Computed values

DFT (r2SCAN) gives Ti4GeC3 MAX phase a temperature coefficient of resistivity at room temperature of 0.45 % per K, an electrical resistivity at 77 K of 1.9 μΩ cm, an electrical resistivity ρ at room temperature of a 8 nm wire oriented along the most favourable of the three axes of 36 μΩ cm, a current-weighted average electron MFP ⟨ℓ⟩ at room temperature of 9.2 nm, a Drude relaxation time at room temperature of 16 fs and an electronic heat conductivity λe at room temperature by the Wiedemann–Franz–Lorenz law of 36 W m-1 K-1.
PBEsol with spin–orbit coupling gives Hf2Au in I4/mmm a temperature coefficient of resistivity at room temperature of 0.34 % per K, an electrical resistivity at 77 K of 7.2 μΩ cm, an electrical resistivity ρ at room temperature of a 8 nm wire oriented along the most favourable of the three axes of 53 μΩ cm, a current-weighted average electron MFP ⟨ℓ⟩ at room temperature of 7.6 nm, a Drude relaxation time at room temperature of 11 fs and an electronic heat conductivity λe at room temperature by the Wiedemann–Franz–Lorenz law of 23 W m-1 K-1.
DFT (r2SCAN) predicts that NbPd8 in I4/mmm has a temperature coefficient of resistivity at room temperature of 0.36 % per K, an electrical resistivity at 77 K of 1.4 μΩ cm, an electrical resistivity ρ at room temperature of a 8 nm wire oriented along the most favourable of the three axes of 20 μΩ cm, a current-weighted average electron MFP ⟨ℓ⟩ at room temperature of 16 nm, a Drude relaxation time at room temperature of 24 fs and an electronic heat conductivity λe at room temperature by the Wiedemann–Franz–Lorenz law of 86 W m-1 K-1.
DFT (r2SCAN) predicts that NiPd3Si4 in P21/m has a temperature coefficient of resistivity at room temperature of 0.37 % per K, an electrical resistivity at 77 K of 2.5 μΩ cm, an electrical resistivity ρ at room temperature of a 8 nm wire oriented along the most favourable of the three axes of 21 μΩ cm, a current-weighted average electron MFP ⟨ℓ⟩ at room temperature of 9.0 nm, a Drude relaxation time at room temperature of 11 fs and an electronic heat conductivity λe at room temperature by the Wiedemann–Franz–Lorenz law of 44 W m-1 K-1.
DFT (r2SCAN) predicts that HoIr2 in Fd-3m has a temperature coefficient of resistivity at room temperature of 0.35 % per K, an electrical resistivity at 77 K of 15 μΩ cm, an electrical resistivity ρ at room temperature of a 8 nm wire oriented along the most favourable of the three axes of 110 μΩ cm, a current-weighted average electron MFP ⟨ℓ⟩ at room temperature of 3.6 nm, a Drude relaxation time at room temperature of 9.8 fs and an electronic heat conductivity λe at room temperature by the Wiedemann–Franz–Lorenz law of 9.5 W m-1 K-1.
PBEsol with spin–orbit coupling predicts that Sc3NiPt2In3 in P-62m has a temperature coefficient of resistivity at room temperature of 0.35 % per K, an electrical resistivity at 77 K of 8.3 μΩ cm, an electrical resistivity ρ at room temperature of a 8 nm wire oriented along the most favourable of the three axes of 29 μΩ cm, a current-weighted average electron MFP ⟨ℓ⟩ at room temperature of 4.1 nm, a Drude relaxation time at room temperature of 8.4 fs and an electronic heat conductivity λe at room temperature by the Wiedemann–Franz–Lorenz law of 16 W m-1 K-1.
DFT (r2SCAN) predicts that MgRh6As4 in P-6m2 has a temperature coefficient of resistivity at room temperature of 0.36 % per K, an electrical resistivity at 77 K of 13 μΩ cm, an electrical resistivity ρ at room temperature of a 8 nm wire oriented along the most favourable of the three axes of 99 μΩ cm, a current-weighted average electron MFP ⟨ℓ⟩ at room temperature of 3.0 nm, a Drude relaxation time at room temperature of 8.5 fs and an electronic heat conductivity λe at room temperature by the Wiedemann–Franz–Lorenz law of 9.4 W m-1 K-1.
DFT (r2SCAN) predicts that ordered Hf0.125Ti0.875N in Fm-3m has a temperature coefficient of resistivity at room temperature of 0.42 % per K, an electrical resistivity at 77 K of 1.9 μΩ cm, an electrical resistivity ρ at room temperature of a 8 nm wire oriented along the most favourable of the three axes of 27 μΩ cm, a current-weighted average electron MFP ⟨ℓ⟩ at room temperature of 3.3 nm, a Drude relaxation time at room temperature of 4.6 fs and an electronic heat conductivity λe at room temperature by the Wiedemann–Franz–Lorenz law of 34 W m-1 K-1.
DFT (r2SCAN) predicts that Y2Sc2O in P4/mmm has a temperature coefficient of resistivity at room temperature of 0.36 % per K, an electrical resistivity at 77 K of 10 μΩ cm, an electrical resistivity ρ at room temperature of a 8 nm wire oriented along the most favourable of the three axes of 57 μΩ cm, a current-weighted average electron MFP ⟨ℓ⟩ at room temperature of 2.7 nm, a Drude relaxation time at room temperature of 7.3 fs and an electronic heat conductivity λe at room temperature by the Wiedemann–Franz–Lorenz law of 12 W m-1 K-1.
DFT-PBEsol gives Nb3P in P42/n a temperature coefficient of resistivity at room temperature of 0.37 % per K, an electrical resistivity at 77 K of 20 μΩ cm, an electrical resistivity ρ at room temperature of a 8 nm wire oriented along the most favourable of the three axes of 170 μΩ cm, a current-weighted average electron MFP ⟨ℓ⟩ at room temperature of 1.8 nm, a Drude relaxation time at room temperature of 8.2 fs and an electronic heat conductivity λe at room temperature by the Wiedemann–Franz–Lorenz law of 5.0 W m-1 K-1.
PBEsol with spin–orbit coupling gives TiPt5Ga in P4/mmm a temperature coefficient of resistivity at room temperature of 0.35 % per K, an electrical resistivity at 77 K of 2.9 μΩ cm, an electrical resistivity ρ at room temperature of a 8 nm wire oriented along the most favourable of the three axes of 28 μΩ cm, a current-weighted average electron MFP ⟨ℓ⟩ at room temperature of 16 nm, a Drude relaxation time at room temperature of 23 fs and an electronic heat conductivity λe at room temperature by the Wiedemann–Franz–Lorenz law of 45 W m-1 K-1.
DFT (r2SCAN) gives YAlGe in Cmcm a temperature coefficient of resistivity at room temperature of 0.37 % per K, an electrical resistivity at 77 K of 2.5 μΩ cm, an electrical resistivity ρ at room temperature of a 8 nm wire oriented along the most favourable of the three axes of 30 μΩ cm, a current-weighted average electron MFP ⟨ℓ⟩ at room temperature of 13 nm, a Drude relaxation time at room temperature of 15 fs and an electronic heat conductivity λe at room temperature by the Wiedemann–Franz–Lorenz law of 40 W m-1 K-1.
DFT (r2SCAN) predicts that CuAgAu2 in P4/mmm has a temperature coefficient of resistivity at room temperature of 0.35 % per K, an electrical resistivity at 77 K of 0.61 μΩ cm, an electrical resistivity ρ at room temperature of a 8 nm wire oriented along the most favourable of the three axes of 12 μΩ cm, a current-weighted average electron MFP ⟨ℓ⟩ at room temperature of 32 nm, a Drude relaxation time at room temperature of 23 fs and an electronic heat conductivity λe at room temperature by the Wiedemann–Franz–Lorenz law of 250 W m-1 K-1.
DFT (r2SCAN) gives BaPd3Zn2 in P6/mmm a temperature coefficient of resistivity at room temperature of 0.35 % per K, an electrical resistivity at 77 K of 1.9 μΩ cm, an electrical resistivity ρ at room temperature of a 8 nm wire oriented along the most favourable of the three axes of 10 μΩ cm, a current-weighted average electron MFP ⟨ℓ⟩ at room temperature of 17 nm, a Drude relaxation time at room temperature of 20 fs and an electronic heat conductivity λe at room temperature by the Wiedemann–Franz–Lorenz law of 74 W m-1 K-1.
PBEsol with spin–orbit coupling gives La3Ta2N6 in I4/mmm a temperature coefficient of resistivity at room temperature of 0.39 % per K, an electrical resistivity at 77 K of 11 μΩ cm, an electrical resistivity ρ at room temperature of a 8 nm wire oriented along the most favourable of the three axes of 70 μΩ cm, a current-weighted average electron MFP ⟨ℓ⟩ at room temperature of 5.6 nm, a Drude relaxation time at room temperature of 8.8 fs and an electronic heat conductivity λe at room temperature by the Wiedemann–Franz–Lorenz law of 9.5 W m-1 K-1.
DFT (r2SCAN) predicts that PrAl2Si2 in P-3m1 has a temperature coefficient of resistivity at room temperature of 0.39 % per K, an electrical resistivity at 77 K of 2.4 μΩ cm, an electrical resistivity ρ at room temperature of a 8 nm wire oriented along the most favourable of the three axes of 24 μΩ cm, a current-weighted average electron MFP ⟨ℓ⟩ at room temperature of 11 nm, a Drude relaxation time at room temperature of 13 fs and an electronic heat conductivity λe at room temperature by the Wiedemann–Franz–Lorenz law of 40 W m-1 K-1.